crystal  space group  case  method  remark  result
Imm2 SrSi6N8(010) on R-3c Al2O3(01-12), fit 2  -  -  r2SCAN+rVV10  -  work of interfacial separation 2.09 J/m2; minimum distance across the interface d_min 1.66 Å; interfacial dipole shift 1.53 eV
ordered AgAlSe0.5S1.5  C2  antisite sulfur on the aluminum sublattice (S(Al))  HSE06  -  (2-/-) thermodynamic transition level above the valence band edge 2.30 eV; (2-/-) thermodynamic transition level below the conduction band edge 0.62 eV; (3-/2-) thermodynamic transition level above the valence band edge 2.36 eV; (3-/2-) thermodynamic transition level below the conduction band edge 0.56 eV
NaSc3(H2PO3)6(HPO3)2  P-1  -  r²SCAN  -  K0 30 GPa
CoAl6Ge2  P-62m  -  r²SCAN  -  net spin moment 0.00 μB per atom
Mn2NbV3O12  Pm  -  r2SCAN+U  -  DOS effective mass md* of the conduction band 5.2 m_0; effective density of states in the conduction band at 300 K 3e+20 cm⁻³; energy distance to the next-lowest conduction band with the same spin orientation 0.02 eV; exchange splitting between the conduction band minima of the two spin channels 0.22 eV; effective mass of holes 1.5 m_0; valence-band density-of-states effective mass 1.3 m_0
PdSi on β-Ga2O3(100)  -  -  r2SCAN with HSE06 band edges  this method failed its lab check  p-type Schottky barrier 4.00 eV
HfNbNiSi2  C2/m  -  r²SCAN  -  volume per atom 14.8 A^3/atom
SrAlSiN3  P21  -  perturbation theory (r2SCAN)  -  electronic relative permittivity εel provided to AMSET 4.6
Mg2Cd2Te3Se  C2  (11-1) surface, ending in Mg over Te, from the bulk band edges  HSE06  -  valence band maximum below the vacuum level 6.10 eV
Zr(0001) on Sr-ended SrHfO3(010) (orthorhombic perovskite structure)  -  -  r2SCAN+rVV10  this method failed a lab check: a work of adhesion's change between two substrates  work of separation (WoS) 1.59 J/m2; adhesion work (no more than twice the surface energy of the metal) 1.59 J/m2; contact angle θ 101 °
SrZr(PO4)2  P-1  O vacancy, site 2i at 0.31 0.9 0.58  r2SCAN with HSE06 band edges  further charges may be stable  zero-phonon line energy E_ZPL for capture of an electron by the defect with charge +1 3.44 eV; lattice reorganization energy λ (e⁻ capture, initial q = +1) 1.67 eV; mean energy of the phonons coupled to electron capture by a center of charge +1 79 meV; lower limit of the Huang-Rhys parameter for electron capture at q = +1 21.1; classical activation energy for non-radiative electron capture by a centre of charge +1 0.47 eV; free-to-bound emission peak (radiative electron capture, initial q = +1) 1.77 eV
Rb3AgMn2Br8  P-3m1  -  r2SCAN+U+rVV10 shifted to the HSE06 gap  -  RI (long-wavelength limit) 1.76; high-frequency dielectric constant ε∞ 3.10; optical constant n at 589 nm 1.80; zero-frequency electronic birefringence Δn(0) 0.039; Δn(589 nm) 0.041; Vd 27
BaGa4Si3  P4/mmm  -  vdW-DF-C09  -  volume per atom 20.5 A^3/atom
ZrTe  P-6m2  -  r²SCAN  -  square root of the per-axis mean-square displacement (MSD) of Zr at 298 K 0.068 Å; square root of the per-axis mean-square displacement (MSD) of Te at 298 K 0.068 Å
C12H16Cl3Cu3N4  P-1  -  r2SCAN+rVV10  -  ΔE_hull 209 meV per atom; atomization energy per atom 4.52 eV/atom; crystallographic density Dx 2.13 g cm⁻³
MnPt6In  Fm-3m  -  r²SCAN  metallic, and in good metals electrons carry most of the heat  bulk/shear modulus ratio 3.01; longitudinal wave speed cL 4.22 km s⁻¹; speed of sound (transverse waves) 2.03 km s⁻¹; Debye velocity 2.28 km s⁻¹; Debye temp. 271 K; minimum phonon thermal conductivity 0.74 W/mK